DFT results

Crystal & Symmetry & Functional & Largest atomic moment [μB] & Magnetisation [T] & Size of the spin polarisation at Fermi level [%] & Lead of parallel spins over the best other order [meV per magnetic atom] \\
\hline
Mn₅Rh₇Te₂ & R-3m & PBE & 3.84 & 0.00 & 0.0 & -61 \\